DFT results

When Sc2Ta4Sn3C3 (C2/c) is calculated with DFT (r2SCAN), the Sc 3d contribution to N(EF) in states per eV per Sc atom is 0.45, the Ta 5d contribution to N(EF) in states per eV per Ta atom is 0.70, the Sn 5s contribution to N(EF) in states per eV per Sn atom is 0.040, the Sn 5p contribution to N(EF) in states per eV per Sn atom is 0.22 and the C 2p contribution to N(EF) in states per eV per C atom is 0.079.
When La4CuGa (P21/m) is calculated with DFT (r2SCAN), the La 5d contribution to N(EF) in states per eV per La atom is 0.92, the La 4f contribution to N(EF) in states per eV per La atom is 0.11, the Cu 3d contribution to N(EF) in states per eV per Cu atom is 0.088, the Ga 4s contribution to N(EF) in states per eV per Ga atom is 0.027 and the Ga 4p contribution to N(EF) in states per eV per Ga atom is 0.41.
We ran DFT (r2SCAN) on the lanthanum manganese copper phosphide LaMnCuP2 (I-4m2) and found that its La 5d contribution to N(EF) in states per eV per La atom is 0.30, its La 4f contribution to N(EF) in states per eV per La atom is 0.041, its Mn 3d contribution to N(EF) in states per eV per Mn atom is 0.26, its Cu 3d contribution to N(EF) in states per eV per Cu atom is 0.078 and its P 3p contribution to N(EF) in states per eV per P atom is 0.14.
We ran DFT (r2SCAN) on intermetallic Ti2TaRh3 (P2/m) and found that its Ti 3d contribution to N(EF) in states per eV per Ti atom is 1.01, its Ta 5d contribution to N(EF) in states per eV per Ta atom is 1.32 and its Rh 4d contribution to N(EF) in states per eV per Rh atom is 0.44.